DFT results

evGW@r2SCAN run on rhombohedral Zn2LaBiO6 (R-3, No. 148) (remark: doubtful: differences from other cells or methods may come from unequal k-meshes, smearings or other settings) finished: calculated band gap = 4.46 eV
r2SCAN shifted to the HSE06 gap run on Tl2MgPu3O12 (C2/m) finished: calculated onset above band gap = 0.02 eV, onset of direct absorption at 10 per μm = 2.60 eV, direct absorption at 589 nm = 0.00 per μm, efficiency of an ideal solar cell 0.5 μm thick by direct absorption = 10.4 %
r2SCAN + spin-orbit coupling run on monoclinic Cu2CdGeTe3S (Cm, No. 8) (remark: The undoped crystal's own electrons and holes change the coefficient by 10 μV/K or more up to 10¹⁸ per cm³ at 300 K, up to 10¹⁹ at 600 K and up to 10²⁰ at 900 K, and the second set's often at heavier doping and lower temperature too. Those values, of which some even have their sign reversed, hang on the gap, and on giving electrons and holes the same relaxation time. r2SCAN usually makes a gap too narrow. HSE06 gives these bands a gap of 0.66 eV) finished: undoped conductivity over relaxation time (best conducting, 300 K) = 0.067 ×10¹⁸ per Ω m s, undoped conductivity over relaxation time (best conducting, 600 K) = 0.77 ×10¹⁸ per Ω m s, undoped conductivity over relaxation time (best conducting, 900 K) = 2.3 ×10¹⁸ per Ω m s, undoped conductivity over relaxation time (second, 300 K) = 0.043 ×10¹⁸ per Ω m s, undoped conductivity over relaxation time (second, 600 K) = 0.52 ×10¹⁸ per Ω m s, undoped conductivity over relaxation time (second, 900 K) = 1.7 ×10¹⁸ per Ω m s
r2SCAN+rVV10 run on rhombohedral NpHAt2 (R3m, No. 160) finished: calculated layer band gap = 1.65 eV, calculated layer band gap with spin-orbit coupling = 1.43 eV